{"formula": "MoSe4Sn", "sg": "C2/m", "xc": "rev-vdW-DF2", "R(589 nm) [%]": 32.95, "589 nm refractive index": 2.614, "extinction coefficient at 589 nm": 1.592, "193 nm refractive index": 1.283, "extinction coefficient at 193 nm": 2.236}
{"formula": "O3W", "sg": "P-421m", "xc": "HSE06", "theoretical smallest direct gap [eV]": 3.37, "theoretical band gap including spin-orbit coupling [eV]": 3.21, "theoretical lowest direct energy gap with spin–orbit effects [eV]": 3.31, "expt.": "O3W (P21/c): smallest direct gap = 3.5 eV (direct optical gap, photoelectrochemical), band gap = 2.7 eV (indirect)"}
{"formula": "F8OW2", "sg": "C2/m", "case": "(001) in-plane biaxial strain of +3.6%", "xc": "r2SCAN+rVV10", "remark": "doubtful: two programs disagree under rVV10", "a-axis length [Å]": 6.091, "shortest bond length from F to its first coordination sphere [Å]": 1.833}
{"formula": "Cd3HgTe4", "sg": "P-4m2", "xc": "r2SCAN+rVV10 with HSE06 band edges", "p-type pinning level above the valence band edge [eV]": -0.23, "n-type doping limit below the CBM [eV]": -0.12}
{"formula": "CaCd4O5", "sg": "I4/m", "xc": "r2SCAN shifted to the HSE06 gap", "theoretical E_onset − E_g [eV]": 1.04, "photon energy at which the direct absorption coefficient reaches 10 μm⁻¹ [eV]": 3.28, "coefficient of direct absorption for 589 nm light [per μm]": 0.00, "limiting efficiency of a 0.5-micrometre-thick solar cell based on the direct absorption spectrum [%]": 5.1}
{"formula": "Ge2MnSe4", "sg": "R-3m", "case": "T/K = 600", "xc": "r2SCAN+rVV10", "cutoff frequency for 50% of the phonon heat transport [1/cm]": 62, "cutoff frequency for 90% of the phonon heat transport [1/cm]": 102}
{"formula": "AcB2C(10-11) slab", "sg": "R-3m", "xc": "r2SCAN", "workfunction [eV]": 2.67}
{"formula": "MnPt5", "sg": "C2/m", "xc": "r2SCAN", "abs(m_spin) on Mn (SOC) [μ_B]": 4.06}